Calculations on Mn2FeSi (manganese iron silicide) (F-43m) with r2SCAN+DMFT at 600 K with a fixed double counting yield a PM-phase bandgap E_g in the DMFT calculation of optical spectra of 0.0 eV, a reflectivity at 5000 nm (DMFT) of 63 % and an α_sol (flat surface, DMFT) of 36 %.